Simulation summary

The silicon-arsenic pair ($\mathrm{Si_{Ga}}$–$\mathrm{As_{Ga}}$) in zinc-blende GaAs was studied in HSE, where its binding energy (positive = bound) for $\mathrm{As_{Ga}}^{2+}$ + $\mathrm{Si_{Ga}}^{1+}$ → ($\mathrm{As_{Ga}}$-$\mathrm{Si_{Ga}}$)$^{3+}$ equals -0.56 eV, its binding energy (positive = bound) for $\mathrm{As_{Ga}}^{1+}$ + $\mathrm{Si_{Ga}}^{1+}$ → ($\mathrm{As_{Ga}}$-$\mathrm{Si_{Ga}}$)$^{2+}$ equals -0.23 eV and its binding energy (positive = bound) for $\mathrm{As_{Ga}}^{0}$ + $\mathrm{Si_{Ga}}^{1+}$ → ($\mathrm{As_{Ga}}$-$\mathrm{Si_{Ga}}$)$^{1+}$ equals 0.12 eV.

monoclinic Bi$_{2}$ZnS$_{4}$ (C2/m, #12) was studied in r²SCAN, where its hole effective mass at 18° from the c axis equals 0.75 m0, its hole effective mass along the b axis equals 1.1 m0 and its hole mass 18° off the bc-plane normal equals 1.2 m0.

Within r²SCAN, orthorhombic ErAu (Cmcm, #63) (remark: metallic, and in good metals electrons carry most of the heat) is found to have a ratio of bulk to shear moduli (K/G) of 5.67, a speed of longitudinal sound waves of 2.99 km/s, a S-wave velocity V$_{S}$ of 1.13 km/s, a v$_{m}$ of 1.28 km/s, a Θ$_{D}$ of 135 K and an amorphous limit of the lattice thermal conductivity of 0.36 W m⁻¹ K⁻¹.

rhombohedral Li$_{3}$Rh$_{2}$Ga$_{3}$ (R3m, #160) was studied in r²SCAN, where its PDOS(E$_{F}$) of rhodium 4d orbitals per eV per atom of Rh equals 0.55, its PDOS(E$_{F}$) of gallium 4s orbitals per eV per atom of Ga equals 0.045 and its PDOS(E$_{F}$) of gallium 4p orbitals per eV per atom of Ga equals 0.42.